DFT results

Crystal; Space group; Case; Functional; Remark; Result
CuAuSe3S; P21/m; -; DFT (r2SCAN); -; "volumetric mass density 6.75 g/cc; signed distance to the hull of all other phases (positive above) 28 meV per atom; cohesive energy (E_coh) 3.09 eV/atom"
Te3SeO8; P-1; -; hybrid DFT (HSE06); -; calculated energy band gap of an isolated layer 4.07 eV
POF; Pna21; -; r2SCAN+rVV10; -; "c-axis hole mass mh,c 0.55 m0; mh* along a 1.2 m0; hole eff. mass (b direction) 6.6 m0"
AgSnCl3; R-3; (10-10) surface, 4.1 Å film; DFT (r2SCAN); -; surface energy σ 0.07 J/m2
ScTiCuZn; F-43m; -; DFT (r2SCAN); -; "spontaneous magnetization 0.26 T; Fermi-level spin polarization -4 %"
yttrium tantalate; I41/amd; -; DFT (PBEsol); -; "n_avg (long-wavelength limit, mean over directions) 1.988; Δn (ne − no) 0.136"
HgAl2Se2; R-3m; -; DFT (PBEsol); doubtful: it relaxed to a cell whose proportions differ from the given one's by over 8%; bulk modulus K 20 GPa
K2HfGe2O7; C2/c; -; DFT (r2SCAN); -; "mh* along a 2.4 m0; hole eff. mass (b direction) 4.7 m0; effective hole mass along the ab-plane normal 14 m0"
Sc2TaCo5B2; P4/mbm; -; DFT (r2SCAN); -; "principal EFG component Vzz at the Sc site 1.98 ×10²¹ V/m²; electric field gradient asymmetry η at the scandium nucleus 0.49; magnitude of the Sc quadrupole coupling constant 10.5 MHz; maximum scandium nuclear quadrupole resonance (NQR) frequency 2.20 MHz; principal EFG component Vzz at the Ta site -15.5 ×10²¹ V/m²; electric field gradient asymmetry η at the tantalum nucleus 0.13"
Pd4Te; P-421c; -; DFT (r2SCAN); -; "absorptive part of the interband relative permittivity at 0.5 eV 77; absorptive part of the interband relative permittivity at 0.75 eV 52; absorptive part of the interband relative permittivity at 1 eV 41; absorptive part of the interband relative permittivity at 1.25 eV 31; absorptive part of the interband relative permittivity at 1.5 eV 22; absorptive part of the interband relative permittivity at 2 eV 16"
Fd-3m ZnAl2O4(111) on P63/mmc MoSe2(0001); -; -; r2SCAN+rVV10 with HSE06 band edges; -; "valence band discontinuity ΔEv (positive if higher in the film) -0.30 eV; conduction band discontinuity ΔEc (positive if higher in the film) 4.34 eV"
Cu3S2F2; P21/c; -; hybrid DFT (HSE06); -; calculated minimum direct energy gap 1.28 eV
SrGa2Si2O8; Pnma; carriers: electrons; hybrid DFT (HSE06); -; "HSE06 conduction-band effective mass in the light-mass direction 0.46 m0; effective mass m* of electrons along the axis of largest mass from the HSE06 hybrid functional 0.48 m0; assured electron density-of-states effective mass (HSE06) 0.46 m0; electron complexity factor (HSE06) 1; assured electron complexity factor (HSE06) 1; HSE06 minimum direct CB1–CB2 splitting near the CBM 1.76 eV"
WMoSe4; R3m; -; rVV10; -; cell volume per atom 21.3 Å3/atom
boron carbide; Cm; vacant B site, Wyckoff site 2a, x = 0.69, y = 0, z = 0.81; hybrid DFT (HSE06); further charges may be stable; "donor level (+1/0) above Ev 0.57 eV; donor level (+1/0) below Ec 3.22 eV; acceptor level (0/-1) above Ev 1.15 eV; acceptor level (0/-1) below Ec 2.64 eV"
SbSe5; P2/m; -; DFT (r2SCAN); -; average nearest-neighbor distance around Se (CN = 6) 2.997 angstrom
BeSiAsP; Cc; holes; r2SCAN+SOC; -; "S (300 K, doping 1e+18 cm⁻³) 473 μV K⁻¹; S (300 K, doping 1e+19 cm⁻³) 286 μV K⁻¹; S (300 K, doping 1e+20 cm⁻³) 136 μV K⁻¹; S (300 K, doping 1e+21 cm⁻³) 45 μV K⁻¹"
Rb2SiAs2; Ibam; -; r2SCAN+rVV10; -; net spin moment 0.00 μB per atom
As2Te3 (100)/TiS2 (0001) heterointerface; -; -; r2SCAN+rVV10 with HSE06 band edges; -; "valence band discontinuity ΔEv (positive if higher in the film) 0.15 eV; conduction band discontinuity ΔEc (positive if higher in the film) 0.20 eV"
Li2Mg3TiO6; C2/m; -; hybrid DFT (HSE06); -; "calculated minimum direct energy gap 4.88 eV; calculated energy gap including spin-orbit interaction 4.74 eV"
NdMnAsO; P4/nmm; -; DFT (r2SCAN); -; "conduction-band effective mass parallel to the ab plane 2.7 m0; me*[001] 9.2 m0"
Hg3TeS2F6; P-3m1; -; r2SCAN+rVV10; -; splitting of the top two valence bands 1.88 eV
Ca3Ni8In; R3m; -; DFT (r2SCAN); -; "spontaneous magnetization 0.082 T; Fermi-level spin polarization -22 %"
SrHClF2; P21/m; -; DFT (r2SCAN); -; calculated minimum direct energy gap 6.29 eV